Simulation summary

When Tl<sub>2</sub>ThCl<sub>6</sub> (P2<sub>1</sub>/c, No. 14) is calculated with r2SCAN+rVV10, the conventional cell volume is 564.8 Å³ and the number of atoms in the cell is 18.
When Fe<sub>3</sub>CoB<sub>3</sub> (Pmc2<sub>1</sub>, No. 26) is calculated with DFT (r2SCAN), the unit cell volume is 476.0 Å³ and the number of formula units Z is 8.
We ran r2SCAN+rVV10 on Pb4SSeTe2 (Pm) and found that its cell volume V is 255.2 Å³ and its number of atoms in the cell is 8.
When Rb2AuBr (P4/mmm) is calculated with DFT-PBEsol, the unit cell volume is 133.3 Å³ and the number of formula units Z is 1.
We ran PET-OMat-S (machine-learned potential) on BaLi (Pm-3m, No. 221) and found that its cell volume V is 86.24 Å³ and its number of atoms in the cell is 2.
When In<sub>3</sub>GaN<sub>4</sub> (P-43m, No. 215) is calculated with DFT (r2SCAN), the unit-cell volume is 115.6 Å³, the number of formula units Z is 1 and the volume per atom is 14.45 Å³.
When Dy<sub>2</sub>CCl<sub>2</sub> (P-3m1, No. 164) is calculated with r2SCAN+rVV10, the conventional cell volume (Z = 1) is 107.7 Å³ and the volume per atom is 21.53 Å³.
We ran r2SCAN+rVV10 on Sr<sub>3</sub>GaN<sub>3</sub> (P6<sub>3</sub>/m, No. 176) and found that its volume of the conventional unit cell (Z = 2) is 264.9 Å³.